Computed values

SrNi₂Zn₂ (Fmmm)
functional: DFT-HSE06
cell volume V (Z = 4): 355.8 Å³
volume per atom: 17.79 Å³

VMn₂Pd₉ (P4/mmm)
functional: DFT-r2SCAN
conventional cell volume (12 atoms): 176.9 Å³
volume per atom: 14.74 Å³

Sn₂GeSi (R3m)
functional: PET-OMAD-S (machine-learned potential)
unit cell volume (hexagonal axes): 331.8 Å³
number of formula units Z: 3

Zn₂₀O₁₉ (Pm)
functional: DFT-r2SCAN
volume of the unit cell: 461.0 Å³
number of atoms in the cell: 39

BaMn₂Sb₂ (I4/mmm)
functional: vdW-DF3-opt2
cell volume: 260.5 Å³
number of atoms in the cell: 10

Ca₂IrRhZn₄ (Amm2)
functional: DFT (LDA)
unit cell volume (Z = 2): 273.5 Å³

PbBiPuO₆ (P3̄1c)
functional: DFT-r2SCAN
cell volume (18 atoms): 295.7 Å³

rutile NiF2 (P42/mnm)
functional: DFT-r2SCAN
cell volume V (6 atoms): 66.06 Å³

Nb₄Mn₄GaSb₃ (P4̄3m)
functional: DFT-PBE
cell volume (Z = 1): 220.3 Å³
volume per atom: 18.36 Å³

PbGa₂S₄ (Fddd)
functional: DFT-r2SCAN
cell volume (224 atoms): 5248 Å³

WPtAu (P4/nmm)
functional: MACE-MPA-0 (machine-learned potential)
conventional cell volume (6 atoms): 99.17 Å³

Cs₂GeCl₃Br (I4mm)
functional: DFT-PBEsol
unit-cell volume (14 atoms): 474.3 Å³
volume per atom: 33.88 Å³

Ge5Sn (P3m1)
functional: DFT-PBEsol
cell volume (Z = 1): 149.0 Å³

K8Br5Cl3 (R-3m)
functional: r²SCAN+rVV10
conventional cell volume (hexagonal axes): 1593 Å³
number of formula units Z: 3
volume per atom: 33.19 Å³

CuAl₂AsSe₂ (I4̄m2)
functional: LDA+U
volume of the conventional unit cell (12 atoms): 256.4 Å³
volume per atom: 21.37 Å³

GeI2 (R-3m)
functional: rVV10
unit cell volume (hexagonal axes): 986.1 Å³
number of formula units Z: 9

LiIr₂Si (Fm3̄m)
functional: DFT-PBEsol
cell volume V (16 atoms): 190.7 Å³

BaAg₂PbSi (I4mm)
functional: PET-OMat-S (machine-learned potential)
volume of the conventional unit cell (10 atoms): 258.2 Å³

Ca₂BiVO₆ (I4/m)
functional: DFT-PBE
unit cell volume: 267.1 Å³
number of formula units Z: 2
volume per atom: 13.35 Å³

rock-salt scandium monoarsenide
functional: DFT-PBE
unit-cell volume: 164.8 Å³
number of atoms in the cell: 8

ThRuAu (P4/nmm)
functional: DFT-PBE
volume of the unit cell (6 atoms): 125.0 Å³

Sr₄HfTi₃O₁₁ (Pm)
functional: DFT-PBEsol
conventional cell volume: 246.7 Å³
number of atoms in the cell: 19

NaCl-type sodium iodide
functional: DFT-PBE
volume of the conventional unit cell: 278.4 Å³
number of formula units Z: 4

Ge₂GaSbTe₅ (R3m)
functional: rev-vdW-DF2
volume of the conventional unit cell (hexagonal axes, Z = 3): 778.9 Å³